FrPaCl6 (R-3m) by r²SCAN+rVV10 => protactinium 6d occupation number per atom 2.5, protactinium 5f occupation number per atom 1.6, centre of gravity of the occupied Pa 5f states with respect to the top of the valence band -1.02 eV, chlorine 3p occupation number per atom 5.3, centre of gravity of the occupied Cl 3p states with respect to the top of the valence band -1.29 eV
triclinic Mg2Au6ZnAl (P-1) by r2SCAN meta-GGA => gold 5d occupation number per atom 9.7, occupied Au 5d band center relative to the Fermi level -5.01 eV, zinc 3d occupation number per atom 10, occupied Zn 3d band center relative to the Fermi level -7.75 eV, aluminum 3p occupation number per atom 2.7, occupied Al 3p band center relative to the Fermi level -4.34 eV
rhombohedral MgHgBr2 (R-3m) by r²SCAN+rVV10 => mercury 5d occupation number per atom 10, centre of gravity of the occupied Hg 5d states with respect to the top of the valence band -4.77 eV, bromine 4p occupation number per atom 5.7, centre of gravity of the occupied Br 4p states with respect to the top of the valence band -3.65 eV
rhombohedral PbEu2I6 (R-3m) by r²SCAN+rVV10 => lead 6s occupation number per atom 2.0, centre of gravity of the occupied Pb 6s states with respect to the top of the valence band -9.03 eV, lead 6p occupation number per atom 1.6, europium 5d occupation number per atom 1.3, europium 4f occupation number per atom 7.0, centre of gravity of the occupied Eu 4f states with respect to the top of the valence band -0.13 eV
tetragonal Y2ScCu3Ga4 (P-4m2) by r2SCAN meta-GGA => yttrium 4d occupation number per atom 2.1, occupied Y 4d band center relative to the Fermi level -2.19 eV, scandium 3d occupation number per atom 1.8, occupied Sc 3d band center relative to the Fermi level -1.61 eV, copper 3d occupation number per atom 9.7, occupied Cu 3d band center relative to the Fermi level -3.39 eV
monoclinic LaYFe2Si4 (Pm) by r2SCAN meta-GGA => lanthanum 5d occupation number per atom 2.5, occupied La 5d band center relative to the Fermi level -2.76 eV, lanthanum 4f occupation number per atom 0.2, occupied La 4f band center relative to the Fermi level -1.87 eV, yttrium 4d occupation number per atom 2.2, occupied Y 4d band center relative to the Fermi level -2.69 eV
trigonal AgVTeO6 (P-31c) by r2SCAN meta-GGA => tellurium 5p occupation number per atom 1.2, centre of gravity of the occupied Te 5p states with respect to the top of the valence band -6.75 eV, oxygen 2p occupation number per atom 4.9, centre of gravity of the occupied O 2p states with respect to the top of the valence band -3.94 eV
tetragonal Fr4InSbCl12 (P4/mmm) by r²SCAN+rVV10 => chlorine 3p occupation number per atom 5.5, centre of gravity of the occupied Cl 3p states with respect to the top of the valence band -1.63 eV
tetragonal CuMnGaO4 (P4_122) by r²SCAN+U => gallium 4p occupation number per atom 0.7, centre of gravity of the occupied Ga 4p states with respect to the top of the valence band -5.64 eV, oxygen 2p occupation number per atom 5.0, centre of gravity of the occupied O 2p states with respect to the top of the valence band -4.68 eV
CsCl-type NdTl by r2SCAN meta-GGA => neodymium 5d occupation number per atom 2.2, occupied Nd 5d band center relative to the Fermi level -1.73 eV, thallium 6s occupation number per atom 1.4, occupied Tl 6s band center relative to the Fermi level -6.76 eV, thallium 6p occupation number per atom 2.0, occupied Tl 6p band center relative to the Fermi level -1.61 eV
monoclinic Na3PdO4 (P2/c) by r2SCAN meta-GGA => palladium 4d occupation number per atom 7.7, occupied Pd 4d band center relative to the Fermi level -4.20 eV, oxygen 2p occupation number per atom 5.0, occupied O 2p band center relative to the Fermi level -2.14 eV
tetragonal Ba2Au4Ga3Al (P-4m2) by r2SCAN meta-GGA => gallium 4p occupation number per atom 2.5, occupied Ga 4p band center relative to the Fermi level -2.84 eV, aluminum 3p occupation number per atom 2.4, occupied Al 3p band center relative to the Fermi level -2.91 eV
monoclinic ErScO2Te (P2_1/m) by r2SCAN meta-GGA => tellurium 5s occupation number per atom 1.7, centre of gravity of the occupied Te 5s states with respect to the top of the valence band -10.79 eV, tellurium 5p occupation number per atom 4.8, centre of gravity of the occupied Te 5p states with respect to the top of the valence band -2.20 eV
monoclinic Zr4CoNiP2 (Pm) by r2SCAN meta-GGA => zirconium 4d occupation number per atom 3.1, occupied Zr 4d band center relative to the Fermi level -2.11 eV, cobalt 3d occupation number per atom 7.8, occupied Co 3d band center relative to the Fermi level -2.01 eV, nickel 3d occupation number per atom 8.8, occupied Ni 3d band center relative to the Fermi level -2.33 eV
trigonal InGa2F9 (P321) by r2SCAN meta-GGA => gallium 4p occupation number per atom 0.6, centre of gravity of the occupied Ga 4p states with respect to the top of the valence band -2.90 eV, fluorine 2p occupation number per atom 5.6, centre of gravity of the occupied F 2p states with respect to the top of the valence band -1.37 eV
rhombohedral YMgPt4Al2 (R-3m) by r2SCAN meta-GGA => yttrium 4d occupation number per atom 1.9, occupied Y 4d band center relative to the Fermi level -2.45 eV, platinum 5d occupation number per atom 9.1, occupied Pt 5d band center relative to the Fermi level -3.61 eV, aluminum 3p occupation number per atom 2.3, occupied Al 3p band center relative to the Fermi level -3.92 eV